Simulation summary

Compound	Symmetry	Case	Theory	Remark	Result
Ti2PtC	R-3m	-	DFT (r2SCAN)	-	V_zz(Ti) 0.16 ×10²¹ V/m²; Ti quadrupolar asymmetry parameter η_Q 0.00; abs(C_Q) for Ti 0.949 MHz; highest Ti NQR frequency 0.203 MHz; V_zz(C) 0.11 ×10²¹ V/m²; C quadrupolar asymmetry parameter η_Q 0.00
TaW	P4/nmm	-	DFT (r2SCAN)	-	Bader partial charge averaged over Ta sites 0.38 e; Bader partial charge averaged over W sites -0.38 e
Ge2Te3	C2, No. 5	-	r2SCAN+rVV10	-	mean atomic volume 33.8 A^3/atom
LaSrAsSe	R3m, No. 160	As-site vacancy	r2SCAN+rVV10 with HSE06 band edges	further charges may be stable	(3+/2+) CTL above the VBM 0.25 eV; (3+/2+) CTL below the CBM 1.11 eV; (2+/+) CTL above the VBM 1.23 eV; (2+/+) CTL below the CBM 0.14 eV; (+/0) CTL above the VBM 1.35 eV; (+/0) CTL below the CBM 0.02 eV
CuCo3NbTa	R3m, No. 160	(0001) plane strained biaxially by +1.5%	PET-OMat-S (machine-learned potential)	-	lowest zone-center optical phonon frequency (negative if imaginary) -26.76 1/cm
pyrochlore Y2Ti2O7	Fd-3m	-	BLYP	the highest of several	LO phonon frequency at Γ 681 1/cm
RuY2Ge2	C2/m, No. 12	-	DFT (r2SCAN)	-	θ_CW 33 K
Al3Zn4MgLa2	P-4m2, No. 115	-	DFT (r2SCAN)	-	width of the energy range where the principal components of Re ε differ in sign 0.00 eV; average interband ε₂ between 800 and 2500 nm 27